Ba2Bi2Mg [No. 36]; r2SCAN+rVV10 shifted to the HSE06 gap; refractive index for 589 nm light polarised parallel to the a-axis 3.84; n (E ∥ b, λ = 589 nm) 4.25; n_c(589 nm) 4.23
Mg2P2Sr [No. 164]; a model fitted to full electron-phonon transport (PBEsol, on bands fitted to HSE06's, with spin-orbit coupling); optimised power factor S²σ for hole doping (directional mean, model calibrated on full matrix elements) 10 μW/(cm K²)
WO2 [Fm-3m]; r2SCAN+D3(BJ) (remark: doubtful); D(E) averaged from about 0.2 eV below to about 0.2 eV above E_F 1.541 states/eV per atom; total-energy difference E − E_R3m 492.3 meV/atom
PdSb3Zr2 [No. 115], (0 0 1) surface plane, Sb-terminated, with Zr beneath; DFT-r2SCAN; scalar surface stress ½ Tr f (positive if tensile) 0.6 N/m
TiMnFeSi [F-43m]; DFT-r2SCAN; unscreened free-carrier plasma energy ħω_p 2.83 eV; lowest plasmon energy ħω_pl 21.41 eV; solar-weighted absorptance of an optically thick sample 49 %; luminous transmittance T_lum for a 10 nm thin film 14 %; average interband contribution to Im(ε) in the 800–2500 nm range 10
orthorhombic Ir2Si(010)/hexagonal MoS2(0001) interface; r2SCAN+rVV10; d_min (film–substrate) 2.27 angstrom; dipole potential step across the interface 0.27 eV
perovskite YGaO3 [Pnma], La substituting for Y, 1 in 8; DFT-HSE06; theoretical largest energy gap near the Fermi level 5.714 eV; theoretical highest occupied to lowest unoccupied eigenvalue gap 5.714 eV
InSTeY [No. 160]; r2SCAN+rVV10; m_e* 1.10 m₀
orthorhombic C3Cr7; vdW-DF2; spin moment at the Cr site 0.00 μ_B
Pu2Rb3S6Y [No. 12]; r2SCAN+rVV10; energy above the convex hull 0.0 meV/atom; cohesive energy 4.76 eV/atom; ρ 5.08 g cm⁻³; DFT+SOC formation energy -2.018 eV/atom
CsNdSnS4 [P21/m]; r2SCAN+rVV10; valence-band separation E_v1 − E_v2 0.22 eV
BiMg2O6Y [No. 146]; DFT-r2SCAN; vibrational Helmholtz free energy at 50 K 65 meV/atom; vibrational Helmholtz free energy at 100 K 64 meV/atom; vibrational Helmholtz free energy at 200 K 56 meV/atom; vibrational Helmholtz free energy at 298 K 41 meV/atom; vibrational Helmholtz free energy at 600 K -42 meV/atom; vibrational Helmholtz free energy at 1000 K -209 meV/atom
MoN3Y [No. 11], holes; HSE06+SOC; Seebeck coefficient S at T = 600 K and doping concentration 1e+18 cm⁻³ 717 uV/K; Seebeck coefficient S at T = 600 K and doping concentration 1e+19 cm⁻³ 518 uV/K; Seebeck coefficient S at T = 600 K and doping concentration 1e+20 cm⁻³ 324 uV/K; Seebeck coefficient S at T = 600 K and doping concentration 1e+21 cm⁻³ 148 uV/K
NbO4Ta [No. 12]; DFT-r2SCAN; ΔE_f -2.82 eV/atom
PdYZn [No. 157], point defect Hf_Y, on 1 of 9 sublattice sites; optPBE-vdW; D(E) averaged from about 0.4 eV below to about 0.4 eV above E_F 0.687 states/eV per atom
Ba2Bi2O5 [No. 123]; HSE06+SOC; n_i at 300 K 5.8e+19 cm⁻³; n_i at 600 K 7.9e+19 cm⁻³; n_i at 900 K 1.1e+20 cm⁻³